Simulation summary

CuIr$_{3}$La$_{2}$P$_{4}$ in P$\bar{4}$m2, tetragonal by DFT-r2SCAN -> hull distance 35 meV per atom, atomisation energy per atom 5.73 eV/atom, DOS at E$_{F}$ 0.47 per eV per atom, Sommerfeld parameter γ from the bare DOS at E$_{F}$ 11.0 mJ/(mol K²), ρ$_{calc}$ 10.13 g/cm^3, E$_{form}$ (SOC) -1.054 eV/atom
CaCu2GaF8 in C2/m by DFT-r2SCAN -> hull distance 83 meV per atom, atomisation energy per atom 4.29 eV/atom, DOS at E$_{F}$ 0.54 per eV per atom, Sommerfeld parameter γ from the bare DOS at E$_{F}$ 15.4 mJ/(mol K²), ρ$_{calc}$ 4.22 g/cm^3
Ni$_{2}$Sc$_{3}$Y$_{2}$ in C2/m, monoclinic by DFT-r2SCAN -> hull distance 39 meV per atom, atomisation energy per atom 4.47 eV/atom, DOS at E$_{F}$ 1.05 per eV per atom, Sommerfeld parameter γ from the bare DOS at E$_{F}$ 17.43 mJ/(mol K²), ρ$_{calc}$ 4.60 g/cm^3
La4Ni13C4 in Cmmm by DFT-r2SCAN -> hull distance 32 meV per atom, atomisation energy per atom 5.34 eV/atom, DOS at E$_{F}$ 0.48 per eV per atom, Sommerfeld parameter γ from the bare DOS at E$_{F}$ 23.5 mJ/(mol K²), ρ$_{calc}$ 7.96 g/cm^3
AsMnO$_{2}$ in P$\bar{1}$, triclinic by r²SCAN+U -> hull distance 245 meV per atom, DOS at E$_{F}$ 0.28 per eV per atom, Sommerfeld parameter γ from the bare DOS at E$_{F}$ 2.68 mJ/(mol K²), ρ$_{calc}$ 5.38 g/cm^3
Ba$_{2}$BiNiO$_{6}$ in Fm$\bar{3}$m, cubic by r²SCAN+U -> hull distance 67 meV per atom, DOS at E$_{F}$ 0.18 per eV per atom, Sommerfeld parameter γ from the bare DOS at E$_{F}$ 4.3 mJ/(mol K²), ρ$_{calc}$ 7.65 g/cm^3, E$_{form}$ (SOC) -1.867 eV/atom
Ag$_{4}$CaSr$_{2}$Zn$_{3}$ in P$\bar{4}$m2, tetragonal by DFT-r2SCAN -> hull distance 77 meV per atom, atomisation energy per atom 2.37 eV/atom, DOS at E$_{F}$ 0.52 per eV per atom, Sommerfeld parameter γ from the bare DOS at E$_{F}$ 12.3 mJ/(mol K²), ρ$_{calc}$ 5.89 g/cm^3
CNTi$_{4}$ in P2$_{1}$/c, monoclinic by DFT-r2SCAN -> hull distance 0.0 meV per atom, atomisation energy per atom 6.30 eV/atom, DOS at E$_{F}$ 0.53 per eV per atom, Sommerfeld parameter γ from the bare DOS at E$_{F}$ 7.44 mJ/(mol K²), ρ$_{calc}$ 4.74 g/cm^3
Ni12Pt2Ge7 in P-6 by DFT-r2SCAN -> hull distance 50 meV per atom, atomisation energy per atom 4.74 eV/atom, DOS at E$_{F}$ 0.36 per eV per atom, Sommerfeld parameter γ from the bare DOS at E$_{F}$ 17.6 mJ/(mol K²), ρ$_{calc}$ 10.37 g/cm^3, E$_{form}$ (SOC) -0.238 eV/atom
CuGa$_{3}$Zn in P$\bar{1}$, triclinic by DFT-r2SCAN -> hull distance 48 meV per atom, atomisation energy per atom 2.79 eV/atom, DOS at E$_{F}$ 0.22 per eV per atom, Sommerfeld parameter γ from the bare DOS at E$_{F}$ 2.55 mJ/(mol K²), ρ$_{calc}$ 6.43 g/cm^3
La2MgPt6B in R-3m by DFT-r2SCAN -> hull distance 76 meV per atom, atomisation energy per atom 5.93 eV/atom, DOS at E$_{F}$ 0.29 per eV per atom, Sommerfeld parameter γ from the bare DOS at E$_{F}$ 6.8 mJ/(mol K²), ρ$_{calc}$ 13.04 g/cm^3, E$_{form}$ (SOC) -0.911 eV/atom
Ga$_{4}$La$_{2}$PdPt$_{3}$ in P$\bar{4}$m2, tetragonal by DFT-r2SCAN -> hull distance 0.0 meV per atom, atomisation energy per atom 5.08 eV/atom, DOS at E$_{F}$ 0.62 per eV per atom, Sommerfeld parameter γ from the bare DOS at E$_{F}$ 14.6 mJ/(mol K²), ρ$_{calc}$ 10.61 g/cm^3, E$_{form}$ (SOC) -1.037 eV/atom